First-principles data

| compound | symmetry | method | result |
|---|---|---|---|
| SrZrO3 | Pnma | DFT-r2SCAN | unit-cell volume 278.6 Å³; number of atoms in the cell 20 |
| hexagonal InPt2 | P63/mmc | DFT-r2SCAN | unit-cell volume (6 atoms) 101.5 Å³; volume per atom 16.91 Å³ |
| triclinic MoBaF6 | P-1 | DFT-r2SCAN | unit-cell volume 116.2 Å³; number of atoms in the cell 8 |
| orthorhombic NbV | Cmmm | DFT-r2SCAN | unit-cell volume (4 atoms) 63.00 Å³; volume per atom 15.75 Å³ |
| tetragonal SnCu8Ca4GeAs6 | I-42m | DFT-HSE06 | unit-cell volume 728.8 Å³; number of formula units Z 2 |
| Si2CGe | P-4m2 | DFT-r2SCAN | unit-cell volume (Z = 1) 60.62 Å³; volume per atom 15.15 Å³ |
| orthorhombic Cu4LaSr2O8 | Cmmm | DFT-r2SCAN | unit-cell volume 395.4 Å³; number of atoms in the cell 30 |
| trigonal Hf2O | P-3m1 | WC | unit-cell volume 45.33 Å³; number of formula units Z 1; volume per atom 15.11 Å³ |
| tetragonal NbMoN2 | P4/mmm | MACE-MPA-0 (machine-learned potential) | unit-cell volume 43.38 Å³; number of atoms in the cell 4 |
| NaTa12Nb4W5TeSe | P4/nmm | DFT-r2SCAN | unit-cell volume 872.6 Å³; number of atoms in the cell 48; volume per atom 18.18 Å³ |
| triclinic Gd2CoPo2O14S2 | P-1 | r2SCAN+U | unit-cell volume 289.0 Å³; number of atoms in the cell 21 |
| monoclinic W3S4Te2 | Cm | r2SCAN+D3(BJ) | unit-cell volume 368.7 Å³; number of formula units Z 2; volume per atom 20.48 Å³ |